When cubic MoVW2 in F-43m is calculated with PBEsol, the volume of the conventional unit cell is 238.4 Å³, the number of atoms in the cell is 16 and the volume per atom is 14.90 Å³.
We ran SevenNet-0 (machine-learned potential) on orthorhombic Fe3PtPdNi in Amm2 and found that its cell volume V is 314.4 Å³ and its number of atoms in the cell is 24.
When monoclinic InScN2 in Cm is calculated with r2SCAN, the volume of the conventional unit cell is 358.2 Å³ and the number of formula units Z is 6.
We ran r2SCAN on rhombohedral Ni2AuSn2Sb2 in R-3m and found that its volume of the unit cell (hexagonal axes) is 425.2 Å³ and its number of formula units Z is 3.